crystal & symmetry & method & result \\
\hline
Nb3TaN4 & Cm & PET-OMat-S (machine-learned potential) & volume of the conventional unit cell 174.1 Å³; number of formula units Z 2 \\
ordered Sr3Mg0.5Cd0.5IrO6 & R32 & LDA & volume of the conventional unit cell (hexagonal axes, 66 atoms) 869.7 Å³ \\
δ-Al3Ni2 & - & PBE & volume of the conventional unit cell 69.43 Å³; number of atoms in the cell 5 \\
ScHf3Zr2 & P-62m & PBEsol & volume of the conventional unit cell (Z = 1) 132.2 Å³ \\
B6Sb & R-3m & r2SCAN & volume of the conventional unit cell (hexagonal axes, Z = 6) 433.9 Å³ \\
wurtzstannite MnCu2GeS4 & - & PBE & volume of the conventional unit cell 310.2 Å³; number of formula units Z 2 \\
RhLaCa2Sr & P4/mmm & MS-B86bl & volume of the conventional unit cell 191.5 Å³; number of atoms in the cell 5 \\
ScAlTa2O8 & P2 & r2SCAN & volume of the conventional unit cell (12 atoms) 130.6 Å³; volume per atom 10.89 Å³ \\